First-principles data

Compound & Symmetry & System & experimental value & Method & Remark & Result \\
\hline
ordered Cs$_{1.5}$Na$_{0.5}$Re$_{3}$C$_{3}$N$_{3}$Se$_{4}$ & Pmn2$_{1}$ & - & - & r2SCAN & - & E above hull 0.0 meV atom⁻¹; cohesive energy per atom 5.25 eV per atom; density ρ 5.44 g/cm³; heat of formation with spin-orbit effects included -0.469 eV per atom \\
KLaPaS$_{4}$ & Imma & - & - & r2SCAN+rVV10 & - & E above hull 123 meV atom⁻¹; cohesive energy per atom 5.48 eV per atom; density ρ 4.02 g/cm³; heat of formation with spin-orbit effects included -2.000 eV per atom \\
Sc12Cu6Ga & Im-3 & - & - & r2SCAN & - & CIELAB lightness 80; CIELAB a* (+ red, − green) -3; CIELAB b* 7; chroma C* 7 \\
AgMg$_{2}$GaTe$_{4}$ & I$\bar{4}$2m & silver antisite on the magnesium site, growth conditions giving the lowest defect formation energy & - & r2SCAN+rVV10 with HSE06 band edges & - & defect formation energy at mid-gap 0.13 eV \\
ordered Cd$_{0.5}$Zn$_{0.5}$O & Pna2$_{1}$ & - & - & r2SCAN & - & shear elastic modulus 26.9 GPa; E-modulus 75.4 GPa; Poisson's ratio (μ) 0.40; density ρ 6.29 g/cm³; incompressibility K 127 GPa; elastic anisotropy index Aᵁ 0.05 \\
Ba2O10P2U & C2/m & (100) biaxial strain, ε = +0.75% & - & r2SCAN & - & theoretical band gap 2.5 eV \\
RbC$_{2}$O$_{2}$ & C2/m & - & - & r2SCAN & - & C44 11.9 GPa; C55 9.5 GPa; C66 6.7 GPa; C15 -8.5 GPa; C25 -3.2 GPa; C35 -5.2 GPa \\
NaRhSeS & R3m & - & - & r2SCAN & - & effective mass of electrons in the (001) plane 0.32 m0; conduction-band effective mass along c 0.47 m0 \\
Ba$_{2}$HoInS$_{5}$ & Cmc2$_{1}$ & - & - & r2SCAN+rVV10 & 4f levels left out & E above hull 5 meV atom⁻¹; density ρ 5.00 g/cm³ \\
Ba$_{2}$MgTe$_{3}$O$_{12}$ & R$\bar{3}$m & - & - & r2SCAN & - & average volume of barium atoms by Bader partitioning 28.5 Å³; average volume of magnesium atoms by Bader partitioning 4.5 Å³; average volume of tellurium atoms by Bader partitioning 8.5 Å³; average volume of oxygen atoms by Bader partitioning 14.6 Å³ \\
CsRbAuSb & P21/m & - & - & SevenNet-0+D3(BJ) (machine-learned potential) & doubtful: it relaxed to a cell whose proportions differ from the given one's by over 8% & lowest zone-centre optic mode frequency (negative when imaginary) 21.06 1/cm \\
α-rhodium(III) oxide & - & - & band gap = 1.4 eV (I) & GW (G0W0 from r2SCAN) & - & theoretical band gap 1.6 eV \\
TiV$_{14}$W & Cmmm & - & - & r2SCAN & - & 3d-projected local density of states at the Fermi level per eV per titanium atom 1.00; 3d-projected local density of states at the Fermi level per eV per vanadium atom 1.25; 5d-projected local density of states at the Fermi level per eV per tungsten atom 0.47 \\
ordered Y$_{3}$PTe$_{0.5}$Se$_{1.5}$ & C2/m & - & - & r2SCAN & - & centroid of the occupied Te 5p PDOS (E$_{F}$ = 0) -4.52 eV; occupation n_4p per Se atom 4.7; centroid of the occupied Se 4p PDOS (E$_{F}$ = 0) -4.88 eV \\
Y$_{2}$LuScO$_{6}$ & P$\bar{6}$m2 & - & - & HSE06 & - & formation energy -3.7 eV per atom \\
La$_{2}$NiZrO$_{6}$ & R$\bar{3}$ & - & - & PBEsol & not the ground state & formation energy -2.9 eV per atom \\
InAs (indium arsenide) & - & indium diffusing interstitially, ion charge: 3, path: the easiest & - & r2SCAN+rVV10 on a learned potential's paths & - & migration energy barrier 0.79 eV \\
BaBe(PO$_{4}$)F & Cc & - & - & r2SCAN & - & m* of holes at 4° from the a-axis 7.6 m0; effective mass of holes in the b direction 9.7 m0; hole effective mass at 4° from the normal to the ab plane 25 m0 \\
non-crystalline TeO$_{2}$ & - & silver interstitial defect, average over sites & - & HSE06 & this method failed its lab check; a learned potential made the glass & ε(+1/+2) − E$_{v}$ 0.46 eV; E$_{c}$ − ε(+1/+2) 3.47 eV; ε(0/+1) − E$_{v}$ 3.03 eV; donor ionization energy (0/+1) 0.89 eV; acceptor ionization energy (-1/0) 1.76 eV; E$_{c}$ − ε(-1/0) 2.16 eV \\
Hf$_{3}$N$_{4}$ (hafnium(IV) nitride) & C2/m & (100) face, outermost layer a half layer of Hf, subsurface N & - & r2SCAN & - & outward relaxation of surface Hf atoms relative to the slab center -0.32 angstrom \\
HoZn$_{3}$P$_{3}$ & P6$_{3}$/mmc & - & - & r2SCAN & - & effective mass of electrons in the (001) plane 0.35 m0; conduction-band effective mass along c 2.5 m0 \\
TiSi2 on GaSb(001) & - & - & - & r2SCAN with HSE06 band edges & this method failed a lab check: a barrier's change between two contacts on one III–V crystal; this method failed a lab check: a barrier's change between two nitrides or other such compounds on Si or Ge & n-type barrier height 0.33 eV; p-type barrier height 0.20 eV \\
KAsF$_{6}$ (potassium hexafluoroarsenate) & R$\bar{3}$ & - & - & HSE06 & - & theoretical band gap 8.2 eV \\
monoclinic HfO2 & P21/c & C on O's site next to In on Hf's site & - & r2SCAN & - & binding energy E$_{b}$ (energy cost of separating the pair) for ($\mathrm{C_{O}}$-$\mathrm{In_{Hf}}$)$^{+3}$ from $\mathrm{C_{O}}^{+4}$ + $\mathrm{In_{Hf}}^{-1}$ 1.25 eV; binding energy E$_{b}$ (energy cost of separating the pair) for ($\mathrm{C_{O}}$-$\mathrm{In_{Hf}}$)$^{0}$ from $\mathrm{C_{O}}^{+1}$ + $\mathrm{In_{Hf}}^{-1}$ 0.66 eV; binding energy E$_{b}$ (energy cost of separating the pair) for ($\mathrm{C_{O}}$-$\mathrm{In_{Hf}}$)$^{-3}$ from $\mathrm{C_{O}}^{-2}$ + $\mathrm{In_{Hf}}^{-1}$ -0.23 eV \\